According to r2SCAN meta-GGA, Ca2ZrF8 (space group No. 121) has a total spin moment of 0.00 μB/formula unit.